We ran r²SCAN on Li2CoH7 (P4_2nm) and found that its unit cell volume (20 atoms) is 136.4 Å³. When ZrCo6Ge3Si3 (P-6m2) is calculated with r²SCAN, the unit cell volume is 160.9 Å³ and the number of atoms in the cell is 13. We ran GGA-PBEsol on ZrNbCN (P4/mmm) and found that its unit cell volume (4 atoms) is 45.73 Å³. When TiTaCo6 (P4/mmm) is calculated with MACE-MPA-0 (machine-learned potential), the unit cell volume is 95.46 Å³ and the number of formula units Z is 1. When NiAs-type CoSb is calculated with AM05, the unit cell volume (4 atoms) is 65.46 Å³. When Ag3Cu2NiSn2 (R3m) is calculated with PET-OMat-S (machine-learned potential), the unit cell volume (hexagonal axes) is 401.8 Å³, the number of formula units Z is 3 and the volume per atom is 16.74 Å³. We ran r²SCAN+rVV10 on Rh4Ni (I4/m) and found that its unit cell volume is 130.1 Å³ and its number of formula units Z is 2. We ran PET-OMat-S (machine-learned potential) on Hf2Au (I4/mmm) and found that its unit cell volume is 123.3 Å³ and its number of formula units Z is 2. We ran DFT-LDA on hexagonal MnCoGe and found that its unit cell volume (6 atoms) is 68.20 Å³ and its volume per atom is 11.37 Å³. We ran GFN1-xTB (tight binding) on CSi7 (Pm) and found that its unit cell volume is 151.4 Å³ and its number of atoms in the cell is 8. When SiO2 (I-4) is calculated with non-SCC DFTB (tight binding) (remark: doubtful), the unit cell volume is 357.2 Å³ and the number of atoms in the cell is 24. We ran r²SCAN+rVV10 on Rb2ZnGeS4 (Fddd) and found that its unit cell volume (64 atoms) is 1759 Å³.